First-principles data

TaO$_{2}$(ClO$_{2}$) (P321); r2SCAN+rVV10; total magnetic moment 0.00 μB per formula unit
Ba$_{2}$OTe (P4/nmm); r2SCAN+rVV10; net magnetic moment 0.00 μB/formula unit